DFT results

| crystal | symmetry | theory | result |
|---|---|---|---|
| LiAgAl2Sn2Se8 | Imm2 | SevenNet-0 (machine-learned potential) | unit cell volume (Z = 2) 680.3 Å³; volume per atom 24.30 Å³ |
| Mn6ZnSiC2 | Fm-3m | DFT (r2SCAN) | unit cell volume (40 atoms) 491.2 Å³; volume per atom 12.28 Å³ |
| Y4O3(O2)3 | C2/m | r2SCAN+rVV10 | unit cell volume (52 atoms) 681.7 Å³ |
| Ag2SiTe3 | Cmc21 | hybrid DFT (HSE06) | unit cell volume 735.6 Å³; number of atoms in the cell 24; volume per atom 30.65 Å³ |
| LiMn3 | Fm-3m | DFT (r2SCAN) | unit cell volume (Z = 4) 234.2 Å³; volume per atom 14.64 Å³ |
| CaPbFe2O6 | Fm-3m | r2SCAN+rVV10 | unit cell volume (Z = 4) 437.6 Å³ |
| Ga3AlSb2As2 | Pmm2 | PET-OMat-S (machine-learned potential) | unit cell volume (16 atoms) 429.2 Å³ |
| HgZn4S2Se3 | Cm | Stillinger-Weber (force field) | unit cell volume 452.0 Å³; number of formula units Z 2 |
| KSe4S4 | I-4 | MS-B86bl | unit cell volume (18 atoms) 718.5 Å³ |
| MoGeSi | P4/nmm | DFT (r2SCAN) | unit cell volume 85.56 Å³; number of formula units Z 2 |
| HfZrO4 | Pc | SevenNet-l3i5 (machine-learned potential) | unit cell volume 138.6 Å³; number of atoms in the cell 12; volume per atom 11.55 Å³ |
| Co4ZnGa11 | P2/m | DFT (r2SCAN) | unit cell volume (16 atoms) 243.7 Å³ |
| TiZr2 | I4/mmm | optB86b-vdW | unit cell volume 125.4 Å³; number of atoms in the cell 6 |
| Pd2Cu5Ag | I4/mmm | DFT (r2SCAN) | unit cell volume 210.1 Å³; number of formula units Z 2 |
| aluminum diboride (AlB2) | P6/mmm | DFT (PBEsol) | unit cell volume 25.45 Å³; number of formula units Z 1; volume per atom 8.483 Å³ |
| W2AlGaSe8 | Cm | SG4 | unit cell volume 495.8 Å³; number of formula units Z 2 |